Mg-Rh-Zn compound MgRh2Zn2 [P4/mbm] | DFT-PBEsol | conventional cell volume: 144.0 Å³ | number of atoms in the cell: 10
HgMgC4N4S4 [I-4] | r²SCAN+SOC | conventional cell volume: 571.7 Å³ | number of formula units Z: 2 | volume per atom: 20.42 Å³
rock-salt LuS [Fm-3m] | PET-MAD-S 1.6 (machine-learned potential) | conventional cell volume (Z = 4): 155.1 Å³ | volume per atom: 19.39 Å³
ordered PbSe0.5Te0.5 [R-3m] | DFT-PBE | conventional cell volume (hexagonal axes): 396.1 Å³ | number of atoms in the cell: 12
silver arsenide Ag8As [I4/mmm] | DFT-r2SCAN | conventional cell volume (18 atoms): 314.3 Å³
Hf-Co-Ir compound Hf3CoIr2 [Cmmm] | DFT-r2SCAN | conventional cell volume (24 atoms): 407.5 Å³
ordered Cd0.5Zn0.5Se [P-4m2] | DFT-PBE | conventional cell volume (4 atoms): 106.2 Å³ | volume per atom: 26.56 Å³
Hf-Fe-Al compound HfFeAl [Amm2] | DFT-r2SCAN | conventional cell volume: 375.8 Å³ | number of formula units Z: 8 | volume per atom: 15.66 Å³